Formula	Space group	System	Theory	Remark	Result
Be$_4$TeO$_7$	F$\bar{4}$3m	at 600 kelvin	r²SCAN	-	frequency below which heat is carried in 100 nm grains (50%) 172 cm-1; frequency below which heat is carried in 100 nm grains (90%) 491 cm-1
CaIr2O6	P-31m	(11-20) surface, 7.9 Å film	GGA-PBEsol	doubtful	surface energy 1.3 J/m²
Pd$_2$Ta	Cmcm	under biaxial strain of -0.8% in the (001) plane	MACE-MPA-0 (machine-learned potential)	doubtful	energy relative to the unstrained cell 3.045 meV/atom; mean in-plane stress, positive in tension -3.839 GPa
Ga$_2$Au$_5$Cu$_2$	C2/m	-	r²SCAN	-	states at Fermi level with spin-orbit coupling 0.27 per eV per atom